Simulation summary

PET-OMat-S (machine-learned potential) gives epsilon-Fe ((11-20) biaxial strain, ε<sub>∥</sub> = +1.5%, ε<sub>⊥</sub> = 0) a frequency of the lowest Γ-point optical mode (negative values denote imaginary frequencies) of 211.2 1/cm.
DFT-r2SCAN predicts that orthorhombic ZnAs<sub>2</sub> in Pna2<sub>1</sub> has a frequency of the lowest Γ-point optical mode (negative values denote imaginary frequencies) of 57.61 1/cm.
SevenNet-l3i5 (machine-learned potential) predicts that Ba2TiO3F2 in P4/nmm has a frequency of the lowest Γ-point optical mode (negative values denote imaginary frequencies) of 41.80 1/cm.
DFT-PBEsol predicts that trigonal Ba<sub>2</sub>Zn<sub>2</sub>O<sub>2</sub>SeTe in P3m1 has a frequency of the lowest Γ-point optical mode (negative values denote imaginary frequencies) of 41.93 1/cm.
DFT (LDA) gives cubic MgHe<sub>2</sub>TiF<sub>6</sub> in Fm-3m a frequency of the lowest Γ-point optical mode (negative values denote imaginary frequencies) of 54.17 1/cm, an orientationally averaged electronic relative permittivity ε<sub>r</sub>,∞ of 2.326, a long-wavelength index of refraction (isotropic average) of 1.525 and a birefringence (n<sub>e</sub> − n<sub>o</sub>) of 0.000.
MACE-MPA-0 (machine-learned potential) predicts that LuCo2Ge2 in I4/mmm (+1.5% uniaxial strain along [001]) has a frequency of the lowest Γ-point optical mode (negative values denote imaginary frequencies) of 50.35 1/cm.
MACE-MPA-0 (machine-learned potential) predicts that rhombohedral VWTa<sub>2</sub>C<sub>4</sub> in R-3m has a frequency of the lowest Γ-point optical mode (negative values denote imaginary frequencies) of -35.93 1/cm.
MACE-MPA-0 (machine-learned potential) gives tetragonal CuNi<sub>4</sub>Zn<sub>5</sub> in P4/mmm a frequency of the lowest Γ-point optical mode (negative values denote imaginary frequencies) of 63.19 1/cm.